DFT results

AgCuIn2S4 (I-4), neutral Ag vacancy, Ag-rich
functional: r²SCAN
defect formation enthalpy ΔH_f: 0.62 eV

monoclinic calcium platinum silicide (CaPtSi) (#14), neutral Pt-site vacancy (V_Pt), μ_Pt at the Pt-rich limit
functional: r²SCAN
defect formation enthalpy ΔH_f: 2.91 eV

tetragonal yttrium zirconium antimonide (YZrSb) (#139), neutral Zr-site vacancy (V_Zr), 30-atom simulation cell, with respect to the elemental phases
functional: GGA-PBEsol
defect formation enthalpy ΔH_f: 1.58 eV

trigonal lithium barium niobium oxide (LiBa₃Nb₂O₉) (#164), neutral Li-on-Ba antisite defect (Li_Ba) (site 1 of 2), 45-atom simulation cell, with respect to the elemental phases
functional: HSE
remark: doubtful: it includes the strain energy of another functional's geometry
defect formation enthalpy ΔH_f: 5.77 eV

SrAg2BiF8 (P-1), neutral F vacancy (next to 1 Ag, 1 Bi and 1 Sr), 36-atom cell, from the pure elements
functional: r2SCAN+SOC
remark: doubtful: it includes the strain energy of another functional's geometry
defect formation enthalpy ΔH_f: 1.90 eV

Cs2Se2O5 (P1), neutral O vacancy (site 4 of 5), 27-atom cell, from the pure elements
functional: r²SCAN
remark: doubtful: it includes the strain energy of another functional's geometry
defect formation enthalpy ΔH_f: 2.34 eV

tetragonal TiMnFe₂Ir₂Al₂ (#115), neutral Fe-on-Al antisite defect (Fe_Al) (site 2 of 2), 32-atom simulation cell, with respect to the elemental phases
functional: PET-OMat-S (machine-learned potential)
defect formation enthalpy ΔH_f: 1.90 eV

tau-boride Co₂₀Al₃B₆, neutral B-site vacancy (V_B), μ_B at the B-rich limit
functional: r²SCAN
defect formation enthalpy ΔH_f: 1.56 eV

LiNbO3-type ZnGeO₃, neutral Zn-site vacancy (V_Zn), μ_Zn at the Zn-rich limit
functional: r²SCAN
defect formation enthalpy ΔH_f: 6.11 eV

hexagonal strontium silver arsenide (Sr₄Ag₃As₄) (#194), neutral Sr-site vacancy (V_Sr), μ_Sr at the Sr-rich limit
functional: GGA-PBEsol
defect formation enthalpy ΔH_f: 4.16 eV

clinopyroxene CoGeO₃, neutral Ge-on-Co antisite defect (Ge_Co) (site 2 of 2), 40-atom simulation cell, with respect to the elemental phases
functional: GAM
remark: doubtful: it includes the strain energy of another functional's geometry
defect formation enthalpy ΔH_f: -0.04 eV

YPt4GaAl2 (R-3m), neutral Y vacancy, 32-atom cell, from the pure elements
functional: r2SCAN+D3(BJ)-ATM
remark: doubtful: it includes the strain energy of another functional's geometry
defect formation enthalpy ΔH_f: 5.90 eV

Ba2In3Ga4Sn (P-4m2), neutral In-on-Ga antisite (site 3 of 3), 30-atom cell, from the pure elements
functional: r²SCAN
defect formation enthalpy ΔH_f: 0.05 eV

trigonal LaBe₃CoAlO₇ (#159), neutral O-site vacancy (V_O), μ_O at the O-rich limit
functional: r2SCAN+U
defect formation enthalpy ΔH_f: 6.33 eV

cubic calcium yttrium oxide (CaY₂O₄) (#227), neutral Ca-site vacancy (V_Ca), μ_Ca at the Ca-rich limit
functional: r²SCAN
defect formation enthalpy ΔH_f: 10.55 eV

monoclinic W₂S₃Te (#10), neutral S-site vacancy (V_S) (site 2 of 3), 24-atom simulation cell, with respect to the elemental phases
functional: LDA
remark: doubtful: it includes the strain energy of another functional's geometry
defect formation enthalpy ΔH_f: 3.96 eV